We ran HSE06 on C14H8N2 (P2_1/c, no. 14) and found that its calculated minimum direct band gap is 3.06 eV and its calculated electronic band gap E_g with SOC included is 2.85 eV.
We ran MACE-MPA-0 (machine-learned potential) on Ge1 Sn1 (P-3m1, no. 164) (at p = 1 GPa) and found that its softest optical mode frequency at q = 0 (negative if unstable) is 46.57 cm^-1.
When C12H12N2Te2 (P-1, no. 2) (+2.4% [001] uniaxial strain, lateral dimensions fixed) is calculated with rVV10, the calculated direct band gap is 1.120 eV.
We ran r2SCAN on Cu2 La2 O5 (P-1, no. 2) and found that its m_h* (23° from a) is 2.0 m_e, its hole effective mass along a direction 8° from [1−10] is 4.0 m_e and its m_h* (3° from c*) is 22 m_e.
We ran r2SCAN on G-phase Hf6Co7Al16 and found that its μ_0M is 0.18 T and its spin polarisation at the Fermi level is -40 %.
We ran r2SCAN on Mg1 S8 V4 (P-1, no. 2) and found that its hole effective mass at 17° from the a* axis is 0.76 m_e, its hole effective mass at 25° from the normal to the ac plane is 2.1 m_e and its hole effective mass at 19° from the c axis is 3.2 m_e.
We ran PBEsol on Cd4 Mg1 S4 Te1 (Imm2, no. 44) (remark: doubtful) and found that its static k value is 9.7.
When Y2RhAgGa4 (Amm2) is calculated with r2SCAN, the Y-4d N(E_F) per eV per Y atom is 0.65, the Rh-4d N(E_F) per eV per Rh atom is 0.45, the Ag-4d N(E_F) per eV per Ag atom is 0.062, the Ga-4s N(E_F) per eV per Ga atom is 0.027 and the Ga-4p N(E_F) per eV per Ga atom is 0.27.
We ran r2SCAN on chalcopyrite zinc silicon arsenide (I-42d, no. 122) and found that its constant-volume specific heat (Cv, 298 K) is 0.368 J/(g K).
When B2 AgZn is calculated with r2SCAN, the resistivity ρ at 300 K is 5.4 micro-ohm cm. Measurements on AgZn (phase not stated) find a resistivity of 6.2 μΩ cm (298 K).
We ran r2SCAN+rVV10 on cubic CsPbBr3(100) deposited on rhombohedral Al2O3(0001) and found that its interfacial work of separation is 0.969 J/m^2, its minimum interfacial distance is 2.42 angstrom and its interface dipole potential step ΔV is 0.592 eV.
We ran HSE06 on Lu1 O4 Y1 (Cm, no. 8) and found that its calculated energy band gap is 5.76 eV.
We ran r2SCAN shifted to the HSE06 gap on Co1 Li1 Pt1 S4 (Imma, no. 74) and found that its n (E ∥ a, λ = 589 nm) is 3.63, its n (E ∥ b, λ = 589 nm) is 3.65 and its refractive index n_c at 589 nm is 3.72.
We ran r2SCAN on the (-112) surface of Ca4LaBiTa2O12 (P1) and found that its surface energy is 1.21 J/m^2.
When As2 Ba2 Pt1 (C2/m, no. 12) is calculated with r2SCAN, the cell volume per atom is 29.0 Å³ per atom.
When Rb3Cu2HgF9 (P-3m1) is calculated with HSE06, the calculated minimum direct band gap is 3.03 eV.
We ran r2SCAN+rVV10 with HSE06 band edges on a Sn_i center in tin monoxide (Pmn2_1, no. 31) (in the growth limit that most favours this defect) (remark: further charges may be stable) and found that its formation energy in the +3 charge state with the Fermi level at the valence band maximum is 0.47 eV, its formation energy in the +2 charge state with the Fermi level at the valence band maximum is 0.13 eV and its formation energy in the +1 charge state with the Fermi level at the valence band maximum is 1.20 eV.
We ran r2SCAN+rVV10 on Ge1 In1 S3 (P-31m, no. 162) (300 K) and found that its frequency below which phonons contribute 50% of κ_L in 100 nm grains is 53 cm^-1 and its frequency below which phonons contribute 90% of κ_L in 100 nm grains is 110 cm^-1.
We ran r2SCAN on As1 Mn1 Rh1 (P-62m, no. 189) and found that its worst-axis resistivity scaling figure of merit ρ_0 × λ is 25.5 ×10⁻¹⁶ Ω m².
When V1 Zn3 (Pm-3m, no. 221) is calculated with LDA, the electronic DOS in a window of about ±0.2 eV centered on the Fermi energy is 0.490 states/eV per atom and the ⟨v_F⟩ is 3.668 10⁵ m/s.
When Ba2Pd5P (I4mm) is calculated with r2SCAN, the wavelength of the reflectance dip is 410 nm and the reflectivity at the bottom of the spectral dip is 36 %.
When F4 Hg1 Sr1 (P4/mmm, no. 123) is calculated with PBEsol, the median optical transition energy is 10.70 eV.
When B1 Ca1 Cu1 N1 (P4/nmm, no. 129) is calculated with r2SCAN, the mean atoms-in-molecules (AIM) charge on Ca is 1.47 e, the mean atoms-in-molecules (AIM) charge on Cu is -0.01 e, the mean atoms-in-molecules (AIM) charge on B is 0.66 e and the mean atoms-in-molecules (AIM) charge on N is -2.12 e.
We ran HSEsol on Cl48 K7 Na1 Rb16 Rh8 (P-3m1, no. 164) and found that its cell volume per atom is 31.7 Å³ per atom.